Simulation summary

Calculations on BaNiZnGa2 (#123) with r2SCAN yield a DOS(EF) of 0.36 per eV per atom. With optB88-vdW, we obtain for ZnY2ScN (P4/mmm) a density of electronic states g(E) within roughly 0.2 eV on either side of the Fermi level of 0.765 states/eV per atom. With PET-MAD-S 1.6 (machine-learned potential), we obtain for Ga2Al2PN3 (#160) a frequency of the lowest Γ-point optical mode (negative values denote imaginary frequencies) of 87.67 cm⁻¹. With r²SCAN+rVV10, we obtain for Ba2MgAl2Sb4 (#12) a principal EFG component Vzz at the Ba site of -1.68 ×10²¹ V/m², an EFG asymmetry (Ba) of 0.07, a size of the Ba NMR quadrupolar coupling CQ of 9.58 MHz, a highest ν_NQR(Ba) of 4.79 MHz, a principal EFG component Vzz at the Mg site of 2.28 ×10²¹ V/m² and an EFG asymmetry (Mg) of 0.05. With r2SCAN, we obtain for PuGa6 (#125) a reflectivity for light of wavelength 450 nm of 62 %, a reflectivity for light of wavelength 550 nm of 60 %, a reflectivity for light of wavelength 633 nm of 60 % and a reflectivity for light of wavelength 650 nm of 60 %. With r²SCAN+U shifted to the HSE06 gap, we obtain for SrBiCr2O6 (#1) a calculated onset energy in excess of the band gap Eg of 0.13 eV, a lowest photon energy with direct absorption coefficient α_dir ≥ 10 μm⁻¹ of 1.85 eV, a 589 nm absorption coefficient due to k-conserving transitions of 35 per μm and an ideal solar cell efficiency for a 0.5 μm thick absorber with direct absorption only of 24.4 %. Calculations on AlB3P2Bi2 (Cmm2) with PBEsol yield a frequency of the lowest Γ-point optical mode (negative values denote imaginary frequencies) of -117.4 cm⁻¹. With r2SCAN, we obtain for Pd2Pt4Cu (#12) a volume-specific absorption cross-section σ_abs/V of a small sphere in H₂O (400–700 nm) of 12 μm²/μm³ and a volume-specific absorption cross-section σ_abs/V of a small sphere in H₂O (700–1350 nm) of 2.2 μm²/μm³.